optPBE-vdW gives Mn2Al [I4/mmm] an elastic stiffness constant C13 of 159.6 GPa, an elastic stiffness constant C33 of 271.3 GPa, an elastic stiffness constant C44 of 171.8 GPa, a Poisson's ratio (Hill) of 0.245, a polycrystalline longitudinal sound velocity of 7.526 km/s and a shear sound speed (polycrystalline) of 4.372 km/s. r²SCAN gives NiMn5S8 [F-43m] a shortest Ni–S bond length of 2.24 angstrom and a shortest Mn–S bond length of 2.32 angstrom. r2SCAN+rVV10 gives C2H12FeN10O6 [P-1] a mean atoms-in-molecules (AIM) charge on Fe of 1.77 e, a mean atoms-in-molecules (AIM) charge on C of 1.51 e, a mean atoms-in-molecules (AIM) charge on O of -1.27 e, a mean atoms-in-molecules (AIM) charge on N of -0.48 e and a mean atoms-in-molecules (AIM) charge on H of 0.64 e. r²SCAN predicts that Ti4NiZn [P4/mmm] has an ε′(633 nm) of 0.90 and an imaginary permittivity ε″ at 633 nm of 27. r2SCAN+rVV10 predicts that NbNiP [Pnma] has a volume of 12.8 Å3/atom. HSE06 + SOC gives mobile holes (h⁺) in BiPdSbO6 [P-31c] a maximum PF/τ at 300 K with a Seebeck coefficient of at least 100 μV/K in magnitude of 16 ×10¹⁰ W/(m K² s). r2SCAN+U gives CaPuGe2O7 [C2] an E_form of -2.65 eV per atom. HSE06 + SOC predicts that mobile holes (h⁺) in strontium titanium oxide (SrTiO3) [P21/m] has a thermopower at 900 K for a doping level of 1e+18 cm⁻³ of 821 μV K⁻¹, a thermopower at 900 K for a doping level of 1e+19 cm⁻³ of 623 μV K⁻¹, a thermopower at 900 K for a doping level of 1e+20 cm⁻³ of 424 μV K⁻¹ and a thermopower at 900 K for a doping level of 1e+21 cm⁻³ of 228 μV K⁻¹. HSE06 gives weberite Na2MnCrF7 a size of the largest magnetic moment inside any manganese atomic sphere of 4.22 Bohr magnetons and a size of the largest magnetic moment inside any chromium atomic sphere of 2.44 Bohr magnetons. r2SCAN+rVV10 predicts that CuTeSe3 [P-1] has a density of states at the Fermi level of 0.36 per eV per atom. r²SCAN gives CaBiGaO5 [C2/c] a hole mass 12° off [101] of 2.0 m_e, a hole mass 6° off [10−1] of 3.1 m_e and an effective hole mass parallel to b of 5.3 m_e. HSE06 predicts that LaCu2CmO4 [P-3m1] has a theoretical min. direct gap of 3.85 eV and a theoretical E_gap with SO coupling of 3.64 eV. r2SCAN+rVV10 with HSE06 band edges gives Fm-3m RbF(100) on Fm-3m YN(100) a valence-band offset (RbF minus YN) of -5.43 eV and a conduction-band offset (RbF minus YN) of 1.25 eV. r²SCAN gives Ti3InB4 [P-6m2] a compression modulus of 184 GPa. r2SCAN+rVV10 gives C15H18N4O2 [P-1] a distance to the convex hull of 174 meV per atom, an energy of cohesion of 4.84 eV per atom and a mass per unit volume of 1.40 g/cm3. r²SCAN gives La5Sn3C [P63/mcm] a shortest La–C bond length of 2.68 angstrom and a shortest La–Sn bond length of 3.36 angstrom. GGA-PBEsol predicts that Pt4AgZn3 [I4/mmm] has a volume of 14.4 Å3/atom. optB88-vdW predicts that a neutral Ca-site vacancy in Ca2Pd3Zn [R-3m] (24-atom cell) has an average DOS within approximately ±0.4 eV of the Fermi level of 0.355 states/eV per atom. r2SCAN+U gives the (10-10) surface of YCrTeO6 [P-31c] (top layer Cr (out of CrTe), then half a plane of O, half a plane of O, Te (out of CrTe) and Y2O4, from the bulk band edges) a valence band maximum below the vacuum level of 5.85 eV. r2SCAN+rVV10 with HSE06 band edges predicts that an Al-site vacancy in BaAl2Te4 [P4/nbm] (site 2d at 0.75 0.25 0.5) has an unpaired-electron count n_unp at a net charge of +1 of 0.00, an unpaired-electron count n_unp at a net charge of 0 of 1, an unpaired-electron count n_unp at a net charge of -2 of 1 and an unpaired-electron count n_unp at a net charge of -3 of 0.00. r²SCAN predicts that CuPuSnS3 [P21/m] has a V_zz(Cu) of -1.08 ×10²¹ V/m², a (V_xx − V_yy)/V_zz at the Cu site of 0.92, a Cu quadrupolar coupling constant C_Q (absolute value) of 5.77 MHz, a frequency of the uppermost Cu NQR line of 3.26 MHz, a V_zz(Sn) of -8.32 ×10²¹ V/m² and a (V_xx − V_yy)/V_zz at the Sn site of 0.07. MACE-MPA-0 (machine-learned potential) predicts that W8Al3B [P422] has a lowest zone-center optical phonon frequency (negative if imaginary) of 74.84 cm⁻¹. PBEsol+DMFT at 600 K predicts that Sr4Nb3O10 [I4/mmm] has a magnetic-ion contribution to the states at the poorer edge of the DMFT gap (0 if there is no gap or a wide band sets it) of 0.00 %. r2SCAN+rVV10 predicts that C9H8N2O7S [P-1] has a N 2p orbital occupancy per atom of 2.7, a nitrogen 2p band centre (filled states only, valence band top at zero) of -7.31 eV, a S 3p orbital occupancy per atom of 1.5 and a sulfur 3p band centre (filled states only, valence band top at zero) of -6.71 eV. r²SCAN gives Y3MgNi8 [R3m] a lightness (L*) of 80, an a* of 2, a CIELAB b* (+ yellow, − blue) of 5 and a CIELAB chroma C* of 5. r²SCAN predicts that Sr3Ni2Cu2As4 [P-3m1] has an intensity reflection coefficient at 450 nm of 33 %, an intensity reflection coefficient at 550 nm of 34 %, an intensity reflection coefficient at 633 nm of 27 % and an intensity reflection coefficient at 650 nm of 28 %. PBE0 predicts that La on Zr's site next to Ta on Zr's site in monoclinic ZrO2 [P21/c] (remark: the host may rearrange around La_Zr–Ta_Zr(+2)) has an E(2+/+) - E_VBM of 0.69 eV. r²SCAN predicts that Ba3SiS5 [Pnma] has a mass per unit volume of 4.04 g/cm3, a formation energy with respect to competing phases of -10 meV per atom and an energy of cohesion of 4.86 eV per atom. Experimentally, it has a density of 4.04 g/cm³ (X-ray diffraction). r²SCAN gives skutterudite Sn3Ir2S3 [R-3] a theoretical electronic band gap of 0.96 eV. HSE06 gives MoSi2-type Ti2Pd (-2.25% uniaxial strain along [100], other dimensions held) a theoretical electronic band gap of 0.00 eV. r²SCAN predicts that Ca2TiSnSi2O10 [P-1] (at 300 K) has an intragrain lattice thermal conductivity along a for a grain size of 100 nm of 2.5 W/(m·K), a κ_L along b in a single 100 nm grain of 2.7 W/(m·K) and a lattice thermal conductivity along the c axis within a single 100 nm grain of 1.9 W/(m·K). MACE-MPA-0 (machine-learned potential) gives ordered Hf0.75Zr0.25Se2 [Pmmm] (remark: doubtful: it relaxed to a cell whose proportions differ from the given one's by over 8%) an E_form of -1.01 eV per atom.